Calculations on tetragonal AgAsCu2S4 (space group I-4, #82) with r2SCAN yield a bulk modulus of 73 GPa.